Calculated properties

[r²SCAN] Zn₃Pt₄Mg₂ (#12): unit-cell volume (18 atoms) = 266.2 Å³